Calculated properties

PBE gives NaPd3 (space group Pm-3m) a magnetic moment of 0.00 μB/formula unit.
HSE06 predicts that intermetallic CoRh₄PtNi₂ (space group #8) (remark: another spin order may be lower) has a magnetic moment of 7.36 μB/formula unit.